The (011) surface of NiIr2 (Immm) (ending in half a plane of Ni over Ir) was studied in DFT (r2SCAN), where its Δz of surface Ni (positive away from the slab center) equals -0.19 Å.
The (111) face of thortveitite-type yttrium disilicate (outermost layer O, subsurface YO) was studied in DFT (r2SCAN), where its Δz of surface O (positive away from the slab center) equals -0.28 Å.
The (010) surface of CaLa2TiO6 (P21/c) (ending in O over O and LaO) was studied in DFT (r2SCAN), where its Δz of surface O (positive away from the slab center) equals -0.37 Å.
Within DFT (r2SCAN), the (100) face of orthorhombic lanthanum disulfide (Pnma) (outermost layer a half layer of S, subsurface a half layer of S, LaS, LaS and S) is found to have a Δz of surface S (positive away from the slab center) of -0.12 Å.
Within DFT (r2SCAN), the (001) face of tetragonal praseodymium rhodium germanide (PrRh₂Ge₂) (I4/mmm) (outermost layer a half layer of Pr, subsurface Ge) is found to have a Δz of surface Pr (positive away from the slab center) of -0.46 Å.
Within DFT (r2SCAN), the (110) surface of K2Zn(NH2)4 (P-1) (ending in 2 H over H) is found to have a Δz of surface H (positive away from the slab center) of 0.04 Å.
Within DFT (r2SCAN), the (110) surface of Ti3P-type Nb3Si (P42/n) (ending in Nb over Nb, Nb and Si) is found to have a Δz of surface Nb (positive away from the slab center) of -0.27 Å.
The (010) surface of CsBi2Br7 (P-1) (ending in Br over Br and Cs) was studied in r2SCAN+rVV10, where its Δz of surface Br (positive away from the slab center) equals -0.03 Å.